First-principles data

Sc2Os5B4 (Pbam) by r²SCAN → density of states at the Fermi level 0.15 per eV per atom
silicon monotelluride (Cmc2_1), for T = 600 K by r²SCAN+rVV10 → median speed of heat-carrying phonons along the lowest-κ direction 1.2 km/s, median lifetime of the phonons responsible for heat conduction along the hardest heat-flow direction 21 ps
Ba5Ga2Bi5 (C2/m) by r²SCAN+rVV10 → plasma energy 1.48 eV, vF,rms 2.54 ×10⁵ m/s, product of electrical resistivity ρ and carrier mean free path λ 61.2 ×10⁻¹⁶ Ω m², minimum plasma energy ħω_p 1.20 eV, largest principal plasma frequency 1.79 eV, resistivity–mean free path product along the best axis 41.3 ×10⁻¹⁶ Ω m²
ZnMnN (R3m) by r²SCAN → magnetic moment per atom 0.00 Bohr magnetons per atom
Ag3SnF7 (Cm) by r²SCAN (remark: signs depend on the cell's orientation) → EO coefficient r11 2.72 pm/V, EO coefficient r51 -1.92 pm/V, EO coefficient r23 1.46 pm/V, EO coefficient r42 -1.34 pm/V, EO coefficient r21 0.97 pm/V, EO coefficient r62 -0.91 pm/V
ScCo2 (P6_3/mmc) by r²SCAN → average Bader volume of Sc 10.7 Å³, average Bader volume of Co 15.3 Å³
Sr2Ca2In2N(110) slab (I4_1/amd), t_film = 9.1 Å by r²SCAN+D3(BJ)-ATM → D(E) averaged from about 0.2 eV below to about 0.2 eV above EF 0.360 states/eV per atom
BaTaSeS2 (Pnma) by a learned potential, on a structure that the potential relaxed and DFT didn't → MLIP-relaxed volume (no DFT relaxation) 23.20 Å^3/atom, formation energy from a machine-learning potential on its own relaxed structure without DFT relaxation -1.579 eV/atom, energy relative to competing phases from a machine-learning potential, on a geometry optimized with the potential but not with DFT 120 meV/atom
SrSbBiO6 (P312), -1.5% strain applied along the [11-20] axis by r²SCAN0 → theoretical bandgap 4.38 eV
24R-carborundum, point defect B_Si, 3a site (0, 0, 0.71), most favorable growth conditions for the defect by r²SCAN with HSE06 band edges (remark: further charges may be stable) → formation energy in the -1 charge state with the Fermi level at the valence band maximum 3.00 eV
La3O3(PO4) (C2/m) by r²SCAN → conduction-band effective mass at 5° from the a axis 0.98 m0, electron mass parallel to the b-axis 0.99 m0, electron effective mass at 5° from the normal to the ab plane 1.1 m0
HfVSb (I4/mmm) by r²SCAN → magnitude of ms(V) with SOC 1.22 μB